First-principles data

When Sc2Co (space group #12) is calculated with r2SCAN, the resistivity × MFP, worst axis is 39.4 ×10⁻¹⁶ Ω m².

When Mg2Pt (space group #62) is calculated with r2SCAN, the resistivity × MFP, worst axis is 14.4 ×10⁻¹⁶ Ω m².

We ran r2SCAN on La2Pd2GeSb (space group P-6m2) and found that its resistivity × MFP, worst axis is 104 ×10⁻¹⁶ Ω m².

When LaRuSn (space group Pnma) is calculated with r2SCAN, the resistivity × MFP, worst axis is 26.3 ×10⁻¹⁶ Ω m².